crystal; method; net moment [μB per atom]
rock salt cadmium(II) oxide; r2SCANh; 0.00